Q: What does optB88-vdW give for CdI2-type TiTe2?
A: The cell volume (3 atoms) is 82.47 Å³ and the volume per atom is 27.49 Å³.

Task: estimate the PET-OMat-S (machine-learned potential) result for InGa6AlN8 (Pm).
Answer: cell volume 193.6 Å³ and number of atoms in the cell 16

Task: estimate the vdW-DF result for rhombohedral Sr3V2O8 (R-3m).
Answer: cell volume (hexagonal axes) 587.5 Å³ and number of atoms in the cell 39

Task: estimate the PBEsol result for orthorhombic SrMgGe3 (Cmcm).
Answer: cell volume (20 atoms) 458.4 Å³ and volume per atom 22.92 Å³

Q: What does r²SCAN give for LiK3S2 (P-4m2)?
A: The cell volume is 179.6 Å³, the number of formula units Z is 1 and the volume per atom is 29.94 Å³.

Task: estimate the HSE06 result for Cu2CdSiTe4 (Aem2).
Answer: cell volume (32 atoms) 916.2 Å³ and volume per atom 28.63 Å³

Task: estimate the PET-OMAD-S+D3(BJ) (machine-learned potential) result for rhombohedral SnBiSe3 (R-3).
Answer: cell volume (hexagonal axes, Z = 6) 795.0 Å³ and volume per atom 26.50 Å³

Task: estimate the PET-OMAD-S+D3(BJ) (machine-learned potential) result for trigonal BaZnBiH (P3m1).
Answer: cell volume (4 atoms) 89.92 Å³

Q: What does LDA give for NaCl-type LaTe?
A: The cell volume is 255.3 Å³ and the number of formula units Z is 4.

Task: estimate the PBEsol result for rhombohedral SrSn2As2 (R-3m).
Answer: cell volume (hexagonal axes) 406.5 Å³ and number of formula units Z 3

Q: What does r²SCAN give for triclinic Li4Ag7Cd (P-1)?
A: The cell volume (Z = 1) is 201.2 Å³ and the volume per atom is 16.77 Å³.

Q: What does PET-MAD-S 1.6 (machine-learned potential) give for zinc-blende ScN (F-43m)?
A: The cell volume (8 atoms) is 115.3 Å³.